Simulation summary

According to PBE+U, Mn3BPO7 (Cm) has a net moment per formula unit of 0.00 μB.
At the r²SCAN+rVV10 level, YRuO6Cl (Pc) shows a magnetic moment of 0.00 μB/formula unit.
According to DFT-r2SCAN, sodium metaantimonate (R-3c) has a magnetic moment per formula unit of 0.00 μB.
According to r²SCAN+rVV10, Sc3BSe6 (P-3) has a total magnetic moment of 0.00 μB/formula unit.
At the DFT-r2SCAN level, Ti4TaFe5 (P4/mmm) (remark: doubtful; other calculations of this phase find no net moment) shows a magnetic moment of 1.11 μB/formula unit.
According to DFT-r2SCAN, TaNi9Ge2 (P4/mmm) has a magnetic moment per formula unit of 0.00 μB.
At the r²SCAN+rVV10 level, Li6LaSb3 (R-3m) shows a net moment per formula unit of 0.00 μB.
According to WC, CeAg3As2 (P-3m1) (remark: another spin order may be lower) has a net moment of 0.91 μB/formula unit.
At the DFT-r2SCAN level, SrRuOsO6 (P312) shows a net moment of 0.00 μB/formula unit.
At the DFT-r2SCAN level, CaBeC (P4/nmm) shows a total spin moment per formula unit of 0.00 μB.
According to DFT-r2SCAN, calcium carbonate (C2/c) has a net moment per formula unit of 0.00 μB.
According to DFT-r2SCAN, MgZn4Al6TiO16 (R-3m) has a net magnetic moment of 0.00 μB/formula unit.
According to DFT-r2SCAN, La2FeAlO6 (P4/mmm) (remark: doubtful; another spin order may be lower) has a net magnetisation of 4.71 μB per formula unit.
According to DFT-HSE06, NiMnS2 (P-3m1) has a net magnetic moment of 3.0 μB per formula unit.
According to DFT-r2SCAN, MnPt4 (Cmmm) has a total spin moment per formula unit of 4.94 μB.
According to DFT (LDA), Pd3In (Pmmn) has a total spin moment per formula unit of 0.00 μB.
According to r²SCAN+rVV10, Mg4HgS5 (R3m) has a magnetic moment of 0.00 μB/formula unit.
At the DFT-r2SCAN level, K9MnGa4O10(OH)4F4 (C222) shows a magnetic moment of 0.00 μB/formula unit.
At the DFT-r2SCAN level, Cu3RhCl6 (R-3) shows a net moment of 0.00 μB/formula unit.
At the DFT-r2SCAN level, RbPaVO5 (C2/c) shows a total spin moment of 1.00 μB per formula unit.
At the DFT-r2SCAN level, Tb2MgGe3 (Pnma) (remark: 4f moments left out) shows a total magnetic moment of 0.00 μB/formula unit.
At the DFT-r2SCAN level, TiTa3N6 (P-6m2) shows a total spin moment of 0.00 μB/formula unit.
At the DFT-HSE06 level, FeIr6Cu (P4/mmm) (remark: another spin order may be lower) shows a total spin moment per formula unit of 5.94 μB.
According to DFT-r2SCAN, FrCr5S8 (C2/m) has a total magnetic moment per formula unit of 0.00 μB.